Computed values

When Ni5InTe (P4/mmm) is calculated with optB86b-vdW, the unit cell volume is 98.97 Å³ and the number of formula units Z is 1. We ran r2SCAN on Eu3Cu2Zn2P4 (P-3m1, no. 164) and found that its volume of the unit cell is 214.5 Å³, its number of formula units Z is 1 and its volume per atom is 19.50 Å³. When gallium mononitride is calculated with PBEsol, the unit cell volume is 47.32 Å³ and the number of formula units Z is 2. When Zr3CoNi4Si4 (Pm, no. 6) is calculated with r2SCAN, the volume of the conventional unit cell is 166.5 Å³ and the number of formula units Z is 1. When Hf3Sb (Pm-3n, no. 223) is calculated with r2SCAN, the volume of the conventional unit cell (Z = 2) is 171.1 Å³ and the volume per atom is 21.39 Å³. When Pb3Zn2S2Te3 (Cm, no. 8) is calculated with PBEsol, the cell volume V is 591.3 Å³ and the number of formula units Z is 2. We ran r2SCAN on TlInO2 (Ima2, no. 46) and found that its unit-cell volume is 297.6 Å³, its number of formula units Z is 4 and its volume per atom is 18.60 Å³. When Fe4GaAl6 (I4mm, no. 107) is calculated with r2SCAN, the unit-cell volume is 298.8 Å³ and the number of formula units Z is 2. We ran PBE on Sr2Mn3P4 (Ibam, no. 72) and found that its unit cell volume is 677.5 Å³ and its number of atoms in the cell is 36. We ran LDA on PbAs2O6 (P-31m) and found that its cell volume is 111.8 Å³ and its number of atoms in the cell is 9. We ran PBE on HfW2N3 (P2/m, no. 10) and found that its unit cell volume is 128.8 Å³ and its number of atoms in the cell is 12. We ran r2SCAN on AgCuOsCl6 (P-31c) and found that its unit cell volume (Z = 2) is 390.8 Å³. When BiInS2 (P21/c) is calculated with HSE06, the unit cell volume (Z = 4) is 419.8 Å³. We ran PET-OMat-S (machine-learned potential) on CaHgCl2 (R-3m) (remark: doubtful: it relaxed to a cell whose proportions differ from the given one's by over 8%) and found that its cell volume (hexagonal axes, Z = 3) is 451.5 Å³ and its volume per atom is 37.62 Å³. When ScRh3C (Pm-3m, no. 221) is calculated with r2SCAN, the unit cell volume is 67.40 Å³ and the number of atoms in the cell is 5. We ran r2SCAN on Ba3CuAu2 (Pnma, no. 62) and found that its unit-cell volume (24 atoms) is 803.5 Å³. When HgZnSSe (R3m, no. 160) is calculated with PBEsol, the unit cell volume (hexagonal axes) is 286.5 Å³ and the number of formula units Z is 3. When HfSiS (P4/nmm, no. 129) is calculated with r2SCAN, the unit cell volume (6 atoms) is 99.78 Å³. We ran PET-OMAD-S (machine-learned potential) on Ga4As3Sb (P-4m2, no. 115) and found that its unit cell volume is 192.7 Å³ and its number of atoms in the cell is 8. We ran LDA on ScAg2 (I4/mmm, no. 139) and found that its unit-cell volume (6 atoms) is 103.3 Å³ and its volume per atom is 17.22 Å³. We ran r2SCAN on RuAsS (P21, no. 4) and found that its unit cell volume (Z = 4) is 195.5 Å³. We ran r2SCAN+rVV10 on Os2SbO6 (P-31m) and found that its cell volume (Z = 1) is 97.92 Å³. We ran r2SCAN+D3 on BiSbTeSe2 (R3m, no. 160) and found that its unit cell volume (hexagonal axes) is 449.1 Å³ and its number of formula units Z is 3. We ran r2SCAN+rVV10 on Cs3Ta18W12Sn2Sb4 (C2/m, no. 12) and found that its cell volume is 1922 Å³, its number of atoms in the cell is 78 and its volume per atom is 24.64 Å³.